Calculated properties

| compound | symmetry | theory | result |
|---|---|---|---|
| PdBiS | P2_13 | r2SCAN | magnetic moment 0.00 μB per formula unit |
| V6AsP | Pm-3 | r2SCAN | total spin moment 0.00 μB/formula unit |